Within r2SCAN+rVV10, RbMn₃Sb₅ (P6/mmm, no. 191) is found to have an absolute value of the spin moment μ_S at the Mn site (SOC included) of 3.22 Bohr magnetons. FeRh6Ir (P4/mmm) was studied in r²SCAN, where its absolute value of the spin moment μ_S at the Fe site (SOC included) equals 3.37 Bohr magnetons. MnAl2Te4 (Pnma) was studied in r2SCAN+rVV10, where its absolute value of the spin moment μ_S at the Mn site (SOC included) equals 4.41 Bohr magnetons. TlV5Se8 (Cm) was studied in r²SCAN, where its absolute value of the spin moment μ_S at the V site (SOC included) equals 1.85 Bohr magnetons and its total spin mag. moment incl. SO coupling equals 10.00 μB per formula unit. Hf₂TiInN (P4/mmm, no. 123) was studied in r²SCAN, where its absolute value of the spin moment μ_S at the Ti site (SOC included) equals 0.51 Bohr magnetons. CsHgNiF₆ (Imma, no. 74) was studied in r2SCAN+U, where its absolute value of the spin moment μ_S at the Ni site (SOC included) equals 0.92 Bohr magnetons. CsBe₂PuF₈ (C2, no. 5) was studied in r2SCAN+U, where its absolute value of the spin moment μ_S at the Pu site (SOC included) equals 4.27 Bohr magnetons and its total spin mag. moment incl. SO coupling equals 4.86 μB per formula unit. Within r²SCAN, CoRh₆Ir₅ (Immm, no. 71) is found to have an absolute value of the spin moment μ_S at the Co site (SOC included) of 2.06 Bohr magnetons.